Calculations on Nb2RhIr3 (Cmmm) with DFT-r2SCAN yield an elastic stiffness constant C$_{44}$ of 96.6 GPa, an elastic stiffness constant C$_{55}$ of 167 GPa and an elastic stiffness constant C$_{66}$ of 200 GPa. With DFT-r2SCAN, we obtain for CuCdCr4Se8 (F-43m) a mean atomic volume of 21 Å3/atom. With DFT-r2SCAN, we obtain for the Y-Pd-Cu compound Y$_{3}$PdCu$_{3}$ (Imm2) a spectral extent of optical hyperbolicity of 0.00 eV and an absorptive part ε$_{2}$ of the interband dielectric function averaged from 800 to 2500 nm of 44. Calculations on LiBiPd2O4 (P4/nmm) with r2SCAN with spin–orbit coupling (remark: The undoped crystal's own electrons and holes change the coefficient by 10 μV/K or more up to 10¹⁸ per cm³ at 600 K and up to 10¹⁹ at 900 K, and the second set's often at heavier doping and lower temperature too. Those values, of which some even have their sign reversed, hang on the gap, and on giving electrons and holes the same relaxation time. r2SCAN usually makes a gap too narrow. HSE06 gives these bands a gap of 1.66 eV) yield an undoped electrical conductivity over relaxation time at 300 K of 1.7e-05 ×10¹⁸ per Ω m s, an undoped electrical conductivity over relaxation time at 600 K of 0.015 ×10¹⁸ per Ω m s and an undoped electrical conductivity over relaxation time at 900 K of 0.18 ×10¹⁸ per Ω m s. With r2SCAN with spin–orbit coupling, we obtain for KAg$_{2}$PS$_{4}$ (I$\bar{4}$2m) an undoped a-axis Seebeck coefficient at 900 K of -446 μV K⁻¹ and an intrinsic c-axis thermopower at 900 K of -330 μV K⁻¹. With r2SCAN+rVV10, we obtain for a Pm$\bar{3}$m MgAu(110)/Cc Cu$_{2}$GeS$_{3}$(010) junction a shortest distance across the interface of 2.44 Å and an interfacial dipole energy of -0.90 eV. With DFT-r2SCAN, we obtain for Mg$_{2}$Cd$_{5}$STe$_{6}$ (Cm) (uniaxially strained by -1% along [010]) a harmonic mean of the directional hole effective masses of 0.444 m_e, a strain-induced change in total energy of 0.483 meV per atom and an applied uniaxial stress (σ > 0 for tension) of -0.412 GPa. Calculations on strontium cobalt palladium oxide (SrCoPdO$_{6}$) (P$\bar{3}$1m) (uniaxially strained by -2% along [0001]) with DFT-r2SCAN (remark: doubtful) yield a strain-induced change in total energy of 1.532 meV per atom.